Computed values

Compound, Space group, Method, Result
orthorhombic ZnCo5Sc12, Immm, r2SCAN meta-GGA, mean Bader charge (Sc) 1.16 e; mean Bader charge (Co) -2.31 e; mean Bader charge (Zn) -2.38 e
LaBS3, C2/m, r2SCAN meta-GGA, mean Bader charge (La) 1.97 e; mean Bader charge (B) 1.65 e; mean Bader charge (S) -1.21 e
PbTaSbO6, P-31c, r2SCAN meta-GGA, mean Bader charge (Pb) 1.56 e; mean Bader charge (Ta) 3.01 e; mean Bader charge (Sb) 3.06 e; mean Bader charge (O) -1.27 e
monoclinic BiSnRh2, P2_1/c, r2SCAN meta-GGA, mean Bader charge (Rh) -0.56 e; mean Bader charge (Sn) 0.66 e; mean Bader charge (Bi) 0.45 e
monoclinic Sn5S2Br6, C2/m, r2SCAN+rVV10, mean Bader charge (Sn) 1.15 e; mean Bader charge (S) -1.00 e; mean Bader charge (Br) -0.63 e
monoclinic BiCeTl2S4, P2/m, r2SCAN+rVV10, mean Bader charge (Tl) 0.60 e; mean Bader charge (Ce) 1.86 e; mean Bader charge (Bi) 1.35 e; mean Bader charge (S) -1.11 e
tetragonal AuPd7Ge2, I4/mmm, r2SCAN meta-GGA, mean Bader charge (Pd) -0.13 e; mean Bader charge (Au) -0.19 e; mean Bader charge (Ge) 0.56 e
orthorhombic AgPdMg3, Cmcm, r2SCAN meta-GGA, mean Bader charge (Mg) 1.43 e; mean Bader charge (Pd) -2.47 e; mean Bader charge (Ag) -1.82 e
monoclinic Cr2FeTe4, C2/m, r2SCAN meta-GGA, mean Bader charge (Fe) 0.72 e; mean Bader charge (Cr) 0.99 e; mean Bader charge (Te) -0.67 e
monoclinic Zn4Ni2Ca3, C2/m, r2SCAN meta-GGA, mean Bader charge (Ca) 1.34 e; mean Bader charge (Ni) -0.75 e; mean Bader charge (Zn) -0.63 e
orthorhombic InRhLa2, Cmcm, r2SCAN meta-GGA, mean Bader charge (La) 1.26 e; mean Bader charge (Rh) -1.68 e; mean Bader charge (In) -0.84 e
cubic InPdRhHf, F-43m, r2SCAN meta-GGA, mean Bader charge (Hf) 1.75 e; mean Bader charge (Rh) -1.20 e; mean Bader charge (Pd) -0.94 e; mean Bader charge (In) 0.39 e
orthorhombic FeMn3Sc2, Cmcm, r2SCAN meta-GGA, mean Bader charge (Sc) 1.41 e; mean Bader charge (Mn) -0.61 e; mean Bader charge (Fe) -0.98 e
monoclinic Ag3Cl3F2, Cm, r2SCAN meta-GGA, mean Bader charge (Ag) 0.89 e; mean Bader charge (Cl) -0.43 e; mean Bader charge (F) -0.70 e
tetragonal Ir4La2GeAs3, P-4m2, r2SCAN meta-GGA, mean Bader charge (La) 1.60 e; mean Bader charge (Ir) -0.81 e; mean Bader charge (Ge) 0.33 e; mean Bader charge (As) -0.10 e
cubic ZnMgSrBa, F-43m, r2SCAN meta-GGA, mean Bader charge (Ba) 0.92 e; mean Bader charge (Sr) 1.18 e; mean Bader charge (Mg) -0.84 e; mean Bader charge (Zn) -1.26 e
cubic InIrCoZr, F-43m, r2SCAN meta-GGA, mean Bader charge (Zr) 1.65 e; mean Bader charge (Co) -0.27 e; mean Bader charge (Ir) -1.76 e; mean Bader charge (In) 0.38 e
hexagonal Al3Pd2Sc3Si, P-62m, r2SCAN meta-GGA, mean Bader charge (Sc) 1.56 e; mean Bader charge (Pd) -2.34 e; mean Bader charge (Al) 0.95 e; mean Bader charge (Si) -2.85 e
orthorhombic Sn4AuRh, Pbam, r2SCAN meta-GGA, mean Bader charge (Rh) -0.76 e; mean Bader charge (Au) -0.90 e; mean Bader charge (Sn) 0.41 e
C2H9B3Cl2N4, P-1, r2SCAN+rVV10, mean Bader charge (C) 0.37 e; mean Bader charge (H) 0.15 e; mean Bader charge (B) 2.26 e; mean Bader charge (N) -1.85 e; mean Bader charge (Cl) -0.75 e
monoclinic Ce2Tl3LiSe6, C2/m, r2SCAN+rVV10, mean Bader charge (Li) 0.91 e; mean Bader charge (Tl) 0.56 e; mean Bader charge (Ce) 1.83 e; mean Bader charge (Se) -1.04 e
antifluorite K2Se, -, r2SCAN+rVV10, mean Bader charge (K) 0.77 e; mean Bader charge (Se) -1.54 e
tetragonal Nb2La2O5S2, I4/mmm, r2SCAN meta-GGA, mean Bader charge (La) 2.00 e; mean Bader charge (Nb) 2.46 e; mean Bader charge (O) -1.27 e; mean Bader charge (S) -1.30 e
V9Mo, C2/m, r2SCAN meta-GGA, mean Bader charge (V) 0.13 e; mean Bader charge (Mo) -1.13 e